* Ba₉Sn₅Br₁₆ [#31]: r²SCAN net magnetic moment 0.00 μB per formula unit